r2SCAN+U run on AsIrNiO6 [P-31c, trigonal] finished: P(EF) = 100 %